Co2Ni3 (No. 139) | DFT-r2SCAN | volume 10.6 Å³/atom
Sc6Cu5Zn(010) surface (No. 65), d_slab = 6.8 Å | DFT-r2SCAN | surface energy 1.44 J/m2
ordered In0.4Ga0.4Al0.2 (No. 127) | DFT-r2SCAN | electrons per atom (filled shells, In 5s) 1.2 | band centre from the Fermi level (filled shells, In 5s) -4.35 eV | electrons per atom (filled shells, In 5p) 1.6 | band centre from the Fermi level (filled shells, In 5p) -4.04 eV | electrons per atom (filled shells, Ga 4s) 1.2 | band centre from the Fermi level (filled shells, Ga 4s) -5.87 eV
Ir2Ga5 (C2/c) | PET-OMat-S (machine-learned potential) | bulk modulus 103 GPa
Y2Zn4GaAl3 (P-4m2) | DFT-r2SCAN | unscreened plasma energy of free electrons 4.69 eV | least unscreened plasma energy over polarisations 3.85 eV | lowest plasmon 13.79 eV | sunlight absorbed by an opaque piece 41 % | daylight through a 10 nm film 16 % | width of hyperbolic range 0.00 eV
BSi2Bi (I-42d) | HSEsol+SOC | theoretical band gap 0.00 eV
CsAgPb2Cl7 (No. 119) | r2SCAN+rVV10 | absorption of a small sphere in water (400 to 700 nm) 5.6 μm²/μm³ | absorption of a small sphere in water (700 to 1350 nm) 12 μm²/μm³
CaTi2O5 (Pmmn), at 300 K | DFT-r2SCAN | median free path (heat carriers) 12 nm | median speed (heat carriers) 3.1 km/s | median lifetime (heat carriers) 3.6 ps
natrotantite (Na2Ta4O11) | DFT-r2SCAN | lattice constant a 6.210 Å | lattice constant c 36.691 Å; vs measured: a = 6.209, c = 36.609 Å (natrotantite)
Rb3PbHg2F9 (P-3m1) | DFT-HSE06 | theoretical band gap 2.58 eV
Mg3ZrAg4 (No. 123) | DFT (LDA) | energy of formation -0.19 eV/atom
HfZnAl (No. 187) | DFT-r2SCAN | elastic constant (C11) 237 GPa | elastic constant (C12) 59.7 GPa | elastic constant (C13) 79.0 GPa | elastic constant (C33) 203 GPa | elastic constant (C44) 111 GPa